First-principles data

We ran r2SCAN+rVV10 on PdSn₁₇Se₃₆ [P3̄m1] and found that its volume of the unit cell is 1407 Å³, its number of formula units Z is 1 and its volume per atom is 26.06 Å³.

When Li₆Bi₈O₂₂(O₂) [P1̄] is calculated with r2SCAN+rVV10, the volume of the unit cell is 491.0 Å³ and the number of formula units Z is 1.

We ran r2SCAN+D3(BJ) on Cd₃Zn₂Se₂Te₃ [R3m] and found that its volume of the unit cell (hexagonal axes) is 882.4 Å³, its number of atoms in the cell is 30 and its volume per atom is 29.41 Å³.

When W₃VSi₂C₆ [P3m1] is calculated with GGA-PBEsol, the volume of the unit cell (Z = 1) is 139.4 Å³.

We ran r2SCAN+rVV10 on KAcSnSe₃ [P2₁/m] and found that its volume of the unit cell (12 atoms) is 419.5 Å³.

When Y₂TeSe [P6₃/mmc] is calculated with r2SCAN+rVV10, the volume of the unit cell is 209.1 Å³, the number of formula units Z is 2 and the volume per atom is 26.14 Å³.

When Cu₂B₂S₂TeSe [C2] is calculated with SCAN+rVV10, the volume of the unit cell is 259.2 Å³ and the number of formula units Z is 2.

We ran N12-SX on MgPbSe₂ [P3̄m1] and found that its volume of the unit cell (4 atoms) is 99.44 Å³.

We ran OFR2 on MgSc₂Al [Fm3̄m] and found that its volume of the unit cell (16 atoms) is 326.7 Å³.

When Mg₇Zn₈In₅N₅S₁₅ [Pmc2₁] is calculated with r²SCAN, the volume of the unit cell is 1547 Å³ and the number of formula units Z is 2.

We ran PET-OMat-S (machine-learned potential) on WZr₇N₈ [P3̄m1] and found that its volume of the unit cell (16 atoms) is 196.8 Å³.

We ran HSE06 on TaIr2RuSi2 [I4mm] and found that its volume of the unit cell (Z = 4) is 325.3 Å³.